Simulation summary

Within r2SCAN+rVV10, C₉H₁₆O₅Si₂ in C2/c is found to have a second-order elastic constant C44 of 3.4 GPa, a second-order elastic constant C55 of 6.9 GPa, a second-order elastic constant C66 of 8.7 GPa, a second-order elastic constant C15 of -2.6 GPa, a second-order elastic constant C25 of 1.2 GPa and a second-order elastic constant C35 of 4.1 GPa.

Within PBEsol, ScGaAl₂N₄ in P2/m is found to have a total (electronic + ionic) dielectric constant of 34.

Within r2SCAN+rVV10, C₈H₁₂CuN₂O₈S₂ in P2₁/c is found to have a saturation magnetization of 0.036 T.

Within GFN1-xTB (tight binding), W₂SSe₃ in Cm is found to have a mean atomic volume of 18 Å³/atom.

Within r2SCAN+rVV10 and r2SCAN, Sr₃AlAs₃ in Cmce is found to have an electron polaron coupling constant α of 1.17, an electron-polaron binding energy Eb of 28 meV, an effective mass of the electron polaron of 0.67 mₑ, a hole Fröhlich parameter αh of 1.48, a stabilisation energy of the hole polaron of 36 meV and a hole-polaron mass m_pol of 1.1 mₑ.

CaPt₆Ga₄ in P6̄m2 was studied in r2SCAN, where its modulus of elasticity in shear equals 51.6 GPa, its modulus of elasticity in tension equals 141 GPa, its Poisson's ratio σ equals 0.36, its volumetric mass density equals 13.7 g/cm3, its modulus of hydrostatic compression equals 171 GPa and its universal anisotropy index (5G_V/GR + KV/KR − 6) equals 0.06.

Within r2SCAN, CaPbZn₂F₈ in I4̄ is found to have a distance to the convex hull of 29 meV atom⁻¹, an energy of cohesion of 4.21 eV atom⁻¹, a volumetric mass density of 5.32 g/cm3 and a formation energy per atom including spin-orbit coupling of -2.938 eV atom⁻¹.

Within derived from AMSET without the carriers' screening of phonons (r2SCAN's bands fitted to HSE06's, with spin-orbit coupling), and from the phonons' Boltzmann equation (r2SCAN+rVV10), YBi₃Te₆ in R3̄m (temperature: 300) is found to have a ZT_max (p-type, T = 900 K, κph scaled from 300 K) of 0.6.

A Cr(Si) center in BaSi₂O₅ in C2/c (Wyckoff position 8f (0.07, 0.11, 0.77), at the chemical potential limit most favorable to the defect) was studied in r2SCAN with HSE06 band edges, where its midgap formation energy equals 1.13 eV.

Experimentally, Ge (diamond, Fd-3m) has a defect level above the valence band of 0.01 eV (for Al, acceptor) and a defect level above the valence band of 0.011 eV (for Al, shallow acceptor). An Al(Ge) center in hexagonal-diamond Ge was studied in r2SCAN with HSE06 band edges, where its charge-state transition level (0/−1) referenced to the VBM equals 0.02 eV and its charge-state transition level (0/−1) under the CBM equals 0.37 eV.

InSc₂Al₄N₇ in R3m (biaxial ε∥ = +1%, (0001) plane) was studied in r2SCAN, where its direction-averaged hole mass mh (harmonic mean) equals 0.757 mₑ, its E_strain equals 2.615 meV atom⁻¹ and its mean biaxial stress (tension positive) equals 3.577 GPa.

CoRu₂Sb in Fm3̄m was studied in rVV10, where its magnetic moment equals 0.6 μB per atom.

A Bi(Cd) center in chalcopyrite CdSiAs₂ in I4̄2d (1 in every 8 substituted) was studied in r2SCAN, where its a-axis length equals 6.029 Å, its unit-cell parameter c equals 10.77 Å, its average distance from the dopant site to its 4 nearest neighbors equals 2.833 Å and its relative change in mean atomic volume equals 2.086 %.

Within r2SCAN with HSE06 band edges, Zr3Si2 on InGaAs2(110) (remark: this method failed its lab check) is found to have a Schottky barrier Φn of -0.06 eV and a Schottky barrier Φp of 0.58 eV.

MgCd₂S₃ in Cmc2₁ was studied in r2SCAN, where its electron polaron coupling constant α equals 0.752, its electron-polaron binding energy Eb equals 30 meV, its effective mass of the electron polaron equals 0.25 mₑ, its hole Fröhlich parameter αh equals 1.80, its stabilisation energy of the hole polaron equals 72 meV and its hole-polaron mass m_pol equals 2.1 mₑ.

Within r2SCAN, Ca₂MgSi₂ in C2/m is found to have a formation energy from the elements of -0.5 eV atom⁻¹.

Within r2SCAN, Ca₃CuGa₃Si₂ in P6̄2m is found to have a wavelength of the dip in reflectivity of 720 nm and a reflectivity at the dip of 51 %.

An Ir(Hf) center in Hf₀.₁₆₆₇Si₀.₁₆₆₇O₀.₆₆₆₇ glass (arithmetic mean over sites) was studied in HSE06 (remark: this method failed its lab check; a learned potential made the glass), where its effective Hubbard U in charge state 0 equals 0.90 eV, its effective Hubbard U in charge state -1 equals 1.59 eV and its effective Hubbard U in charge state -2 equals 0.43 eV.

Sn3Si2 in R-3m was studied in PBEsol, where its mean atomic volume equals 28 Å³/atom.

Cr₂SiO₄ in Fddd was studied in r2SCAN, where its calculated minimum direct band gap equals 2.41 eV.

Within r2SCAN, the (110) surface of GeB3 in Imma (ending in B over 2 B) is found to have a calculated Eg(surface) of 1.00 eV.

Within r2SCAN+rVV10 and r2SCAN, C₅H₉ErN₂O₈ in C222₁ is found to have a hole Fröhlich parameter αh of 10.0 and an average ħω_LO of 45 meV.

Within r2SCAN with spin–orbit coupling, HfCo4Ge2 in P42/mnm is found to have a Co orbital moment for magnetization along the c axis of 0.084 μ_B and an orbital moment of Co for a-axis magnetisation of 0.067 μ_B.

Within r2SCAN, half-Heusler DyAuPb is found to have a color coordinate L* of 80, a CIE 1976 a* coordinate of -1, a CIELAB b* of 4 and a C* (CIELAB color) of 4.